Computed values

- Fe₂CoIr₉ (P4/mmm): DFT-r2SCAN elastic stiffness constant C11 472 GPa, elastic stiffness constant C12 221 GPa, elastic stiffness constant C13 229 GPa, elastic stiffness constant C33 489 GPa, elastic stiffness constant C44 221 GPa, elastic stiffness constant C66 213 GPa